Crystal  Symmetry  Case  Method  Remark  Result
cubic Ni2Fe3N  P4132, #213  -  DFT-r2SCAN  -  E_f -0.07 eV/atom
rhombohedral LaAlO3  R-3c  Si on Al's site next to Si on Al's site  DFT-r2SCAN  -  lowest total energy found for defects 5.36 Å apart minus that of the nearest pair in the +2 charge state -0.13 eV; lowest total energy found for defects 5.37 Å apart minus that of the nearest pair in the +2 charge state -0.13 eV
tetragonal ordered ZnSn0.5Ge0.5P2  I-4, #82  electrons as charge carriers  r²SCAN+SOC  -  Seebeck coefficient at 900 K and a carrier concentration of 1e+18 cm⁻³ -678 uV/K; Seebeck coefficient at 900 K and a carrier concentration of 1e+19 cm⁻³ -482 uV/K; Seebeck coefficient at 900 K and a carrier concentration of 1e+20 cm⁻³ -298 uV/K; Seebeck coefficient at 900 K and a carrier concentration of 1e+21 cm⁻³ -149 uV/K
monoclinic Ba4Mn3CmO12  C2/m, #12  -  DFT-HSE06  -  max abs(m_Cm) within atomic spheres 5.50 μB; maximum absolute site-projected moment within Mn spheres 2.60 μB
orthorhombic AgBaSi2  Cmcm, #63  -  DFT-r2SCAN  -  CIE 1976 lightness 70; CIE a* 3; b* -1; chroma C* 3
CuGePSe  R3m  -  SevenNet-0 (machine-learned potential)  -  lowest Γ-point phonon frequency excluding acoustic modes (imaginary reported as negative) 48.69 1/cm
Mg7PtGe2  P3m1  -  DFT-r2SCAN  -  plasma frequency ω_p 3.56 eV; square root of the mean-square Fermi velocity 6.79 ×10⁵ m/s; bulk resistivity × electron mean free path 27.4 ×10⁻¹⁶ Ω m²; smallest intraband plasma frequency 3.28 eV; largest principal value of ω_p 3.70 eV; electrical resistivity times electron mean free path (ρ·λ) for transport along the best axis 25.6 ×10⁻¹⁶ Ω m²
Ag2ZnAl  P2/m  -  DFT-r2SCAN  -  abs. cross section per particle volume (small sphere in water, 400–700 nm) 11 μm²/μm³; abs. cross section per particle volume (small sphere in water, 700–1350 nm) 3.2 μm²/μm³
rhombohedral NbHf3Sc3N8  R-3m, #166  -  DFT-r2SCAN  -  unscreened intraband plasma energy 4.65 eV; energy of the lowest-lying plasmon 1.73 eV; width Δ(ħω) of the transparency band above the plasmon 0.69 eV; solar-weighted absorptance of an optically thick sample 55 %; T_lum (film thickness 10 nm) 84 %; bandwidth of hyperbolic dispersion 0.00 eV
orthorhombic SnUTe4  Cmc21, #36  -  r²SCAN+rVV10  -  in-plane electron effective mass 3.2 m₀; density of states effective mass for electrons 5.4 m₀; effective conduction band density of states (300 K) 3.2e+20 per cm³; ΔE to next CB (same spin) 0.00 eV; separation between E_c↑ and E_c↓ 0.65 eV; effective hole mass 0.84 m₀
quadruple perovskite Fe4Cu3EuO12  -  -  r²SCAN+U  -  energy above hull (E_hull) 7 meV per atom; crystallographic density D_x 6.25 g/cc
pyrite CoS2  -  (110) surface plane, top layer S, then Co2S2  DFT-r2SCAN  -  isotropic part of the surface stress tensor (positive for tension) 2.2 N/m
triclinic IrPdAg2F8  P-1, #2  (010) surface plane, top layer Ag, then F, from the bulk band edges  DFT-r2SCAN  -  conduction band minimum below the vacuum level 6.09 eV
tetragonal Al2GeSe  I-42d, #122  (001) surface plane, top layer a half-occupied layer of Al, then GeSe  DFT-r2SCAN  -  perpendicular relaxation of the outermost aluminum atoms away from the slab's central plane -1.83 Å
rhombohedral ordered Cs0.8Li0.2I  R-3m, #166  -  HISS+SOC  -  computed band gap 4.60 eV
orthorhombic ZnPtY  Cmcm, #63  -  DFT-r2SCAN  -  shear modulus G 45.8 GPa; Young's modulus (Y) 121 GPa; Poisson's coefficient ν 0.32; crystallographic density D_x 9.98 g/cc; bulk modulus under hydrostatic loading 114 GPa; A^U 0.16
triclinic MnC10O2N8H8  P-1, #2  -  r²SCAN+rVV10  -  nearest-neighbour bond length d(C–H) 1.08 Å; nearest-neighbour bond length d(C–N) 1.17 Å; nearest-neighbour bond length d(O–N) 1.30 Å; nearest-neighbour bond length d(Mn–O) 2.15 Å
Zn4B6O12Te  I-43m  -  DFT-r2SCAN  -  average phonon frequency of the Zn atoms 190 1/cm; average phonon frequency of the B atoms 818 1/cm; average phonon frequency of the O atoms 582 1/cm; average phonon frequency of the Te atoms 138 1/cm
tetragonal Al2RhZr  P4/mmm, #123  -  PET-MAD-S 1.6 (machine-learned potential)  -  elastic constant C44 75.29 GPa; Voigt-Reuss-Hill Poisson ratio ν_VRH 0.368; speed of sound (longitudinal, polycrystalline) 5.623 km s⁻¹; S-wave velocity of the polycrystalline material 2.566 km s⁻¹; Debye temperature Θ_D from the average sound velocity 340.0 K
tetragonal GaIr4Sr2Si3  P-4m2, #115  -  DFT-r2SCAN  -  density of states at the Fermi energy including spin-orbit interaction 0.39 per eV per atom
trigonal MnTlKF6  P-31c, #163  -  r²SCAN+U  -  E_f -2.57 eV/atom
monoclinic Hf26N35  C2/m, #12  (201) surface plane  DFT-r2SCAN  -  work function 5.84 eV
hexagonal ordered ZrSb0.5P0.5  P63/mmc, #194  (11-20) surface plane, 7.6 Å thick film  DFT-HSE06  -  work function 4.03 eV
rhombohedral In2MgSe4  R-3m, #166  p-type transport  r²SCAN+SOC  The undoped crystal's own electrons and holes change the coefficient by 10 μV/K or more up to 10¹⁹ per cm³ at 900 K, and the second set's often at heavier doping and lower temperature too. Those values, of which some even have their sign reversed, hang on the gap, and on giving electrons and holes the same relaxation time. r2SCAN usually makes a gap too narrow. HSE06 gives these bands a gap of 1.17 eV  max. power factor/τ (T = 300 K) 6.7 ×10¹⁰ W/(m K² s); max. power factor/τ (T = 600 K) 21 ×10¹⁰ W/(m K² s); max. power factor/τ (T = 900 K) 37 ×10¹⁰ W/(m K² s)
monoclinic Y6Ge2As3Te  C2/m, #12  -  r²SCAN+rVV10  -  E_f -1.50 eV/atom
cubic PbCoIrMn  F-43m, #216  at the lattice parameters of MnIrCoGe  HSE12s  -  computed band gap 0.00 eV
Al3NiC3  R-3m, #166  configurationally random alloy  DFT-r2SCAN  -  E_f 0.14 eV/atom
tetragonal Cr5Ge3  I4/mcm, #140  -  DFT-r2SCAN  -  directionally averaged linear thermal expansion coefficient α_L at 100 K 12.3 ppm/°C; directionally averaged linear thermal expansion coefficient α_L at 200 K 16.9 ppm/°C; directionally averaged linear thermal expansion coefficient α_L at 300 K 18.1 ppm/°C; directionally averaged linear thermal expansion coefficient α_L at 400 K 18.5 ppm/°C; directionally averaged linear thermal expansion coefficient α_L at 500 K 18.7 ppm/°C; directionally averaged linear thermal expansion coefficient α_L at 700 K 18.8 ppm/°C
tetragonal NiRh5Ir4  P4/mmm, #123  -  MACE-MPA-0 (machine-learned potential)  -  volume 14.0 A^3/atom
rhombohedral Ni8Zr3Mg  R3m, #160  (0001) surface plane  RPBE  -  ΔE_H (RPBE) -0.61 eV; ΔE_S (RPBE) -2.32 eV; hydrogen adsorption energy minus sulfur adsorption energy calculated with the RPBE functional 1.71 eV
orthorhombic AuAgCa2  Pmc21, #26  -  DFT-r2SCAN  -  abs. cross section per particle volume (small sphere in water, 400–700 nm) 38 μm²/μm³; abs. cross section per particle volume (small sphere in water, 700–1350 nm) 5.4 μm²/μm³
TiSi/Si(110) interface  -  -  DFT-r2SCAN  -  interfacial energy per unit area (γ_int) 1.39 J m-2